Compound; Space group; System; Method; Remark; Result; measured
V2CrRu; P4/mmm; -; r2SCAN; -; K_0 169 GPa; -
rhombohedral rubidium bismuth telluride RbBiTe2; R-3m; -; r2SCAN+rVV10; -; specific heat at constant volume at 298 K 0.179 kJ/(kg K); -
monoclinic Ba5Ag2Zn5 intermetallic; C2/m; -; r2SCAN; -; "Ba 5d projected DOS at the Fermi level (states/eV per Ba atom) 0.97; Ag 4d projected DOS at the Fermi level (states/eV per Ag atom) 0.030; Zn 3d projected DOS at the Fermi level (states/eV per Zn atom) 0.004"; -
trigonal Fe3Co4Ni3 intermetallic; P3m1; -; r2SCAN; -; magnetic moment per atom 1.8 μB per atom; -
rhombohedral Sr3Pt8Bi intermetallic; R3m; -; r2SCAN; -; "volume-specific absorption cross-section σ_abs/V of a small sphere in H₂O (400–700 nm) 15 μm²/μm³; volume-specific absorption cross-section σ_abs/V of a small sphere in H₂O (700–1350 nm) 5.8 μm²/μm³"; -
orthorhombic lithium copper fluoride Li2CuF6; Pnnm; -; r2SCAN; -; conduction-band effective mass 24.00 m0; -
tetragonal MgIn6Ga intermetallic; P4/mmm; -; r2SCAN; -; "real part of the dielectric function at 633 nm -44; imaginary permittivity ε″ at 633 nm 16"; -
TiCoNiSi; F-43m; -; r2SCAN; With all its spins parallel, the crystal lies 52 meV per spin above this order in r2SCAN, which is far more than in the model. So its spins don't follow the model, and none of these values can be relied on; mean-field transition temperature T_MF 151 K; -
tetragonal Fe3Al (triiron aluminide); I4/mmm; -; r2SCAN; -; magnetic moment per atom 1.8 μB per atom; Fe3Al (Fm-3m): saturation moment per atom 1.3 μB
monoclinic Fe3Sn4 intermetallic; C2/m; -; r2SCAN; -; DOS at the Fermi level (SOC included) 0.48 per eV per atom; -
tetragonal barium palladium bismuth arsenide Ba2Pd4BiAs3; P-4m2; -; r2SCAN; -; "position of the reflectivity dip 470 nm; reflectance at the local minimum of the reflection spectrum 22 %"; -
tetragonal SrPdAuAl2 intermetallic; P4/nmm; -; r2SCAN; metallic, and in good metals electrons carry most of the heat; "K/μ 2.93; longitudinal wave speed c_L 4.12 km/s; shear-wave speed c_s 2.00 km/s; average elastic wave velocity v_m 2.24 km/s; Debye temperature T_D 244 K; glass limit of κ_lat 0.60 W m⁻¹ K⁻¹"; -
triclinic yttrium copper oxide Y3CuO6; P-1; valence-band holes; r2SCAN + spin-orbit coupling; The undoped crystal's own electrons and holes change the coefficient by 10 μV/K or more up to 10¹⁸ per cm³ at 900 K, and the second set's often at heavier doping and lower temperature too. Those values hang on the gap, and on giving electrons and holes the same relaxation time. r2SCAN usually makes a gap too narrow. HSE06 gives these bands a gap of 2.26 eV; "S (900 K, doping 1e+18 cm⁻³) 437 uV/K; S (900 K, doping 1e+19 cm⁻³) 589 uV/K; S (900 K, doping 1e+20 cm⁻³) 400 uV/K; S (900 K, doping 1e+21 cm⁻³) 205 uV/K"; -
monoclinic C13H8Cl2O; C2/c; -; r2SCAN+rVV10; -; "Bader volume averaged over C sites 10.4 Å³; Bader volume averaged over H sites 5.8 Å³; Bader volume averaged over O sites 17.4 Å³; Bader volume averaged over Cl sites 30.3 Å³"; -
trigonal C1 Ge3; P-3m1; -; LDA; -; Debye characteristic temperature from elastic data 416.9 K; -
monoclinic sodium thallium chromium bromide Na3Tl3CrBr8; C2/m; -; r2SCAN+U+rVV10; -; "nearest-neighbour Cr–Br distance 2.59 angstrom; nearest-neighbour Na–Br distance 2.92 angstrom; nearest-neighbour Tl–Br distance 3.26 angstrom"; -
Ta3MoW4; P4/mmm; -; PET-OMAD-S (machine-learned potential); -; lowest zone-center optical phonon frequency (negative if imaginary) 54.67 1/cm; -
CsMnAs; P4/nmm; -; rVV10; not the ground state; lowest zone-center optical phonon frequency (negative if imaginary) 42.35 1/cm; -
YNi4Ga6; P-6m2; -; r2SCAN; -; "elastic constant C11 189 GPa; elastic constant C12 110 GPa; elastic constant C13 93.4 GPa; elastic constant C33 213 GPa; elastic constant C44 56.6 GPa"; -
Cs3Mo6O2(PO4)2(P2O7)4; P-1; -; r2SCAN+U; -; "elastic constant C44 44.0 GPa; elastic constant C55 26.8 GPa; elastic constant C66 26.3 GPa; elastic constant C14 -2.8 GPa; elastic constant C15 0.0 GPa; elastic constant C16 8.3 GPa"; -
orthorhombic Cs3SbS4 (cesium tetrathioantimonate); Pnma; -; r2SCAN+rVV10; -; "max. phonon frequency 400 1/cm; highest LO phonon frequency at Γ 400 1/cm; ⟨ω_ph⟩ 139 1/cm; Debye temp. (from avg. phonon frequency) 267 K; largest gap in the phonon spectrum 170 1/cm; ZPVE 25.8 meV per atom"; -
Zn2SiO4-III; Pnma; electrons; r2SCAN + spin-orbit coupling; -; "(PF/τ)_max (300 K) 2.5 ×10¹⁰ W/(m K² s); (PF/τ)_max (600 K) 7.0 ×10¹⁰ W/(m K² s); (PF/τ)_max (900 K) 13 ×10¹⁰ W/(m K² s)"; -
cubic ordered GaSb0.75P0.25; P-43m; -4.5% uniaxial strain parallel to [111]; PBEsol; -; lowest zone-center optical phonon frequency (negative if imaginary) 52.27 1/cm; -
trigonal O6 S2 Ti1; P-3m1; -; SevenNet-l3i5+D3(BJ) (machine-learned potential); -; lowest zone-center optical phonon frequency (negative if imaginary) -74.12 1/cm; -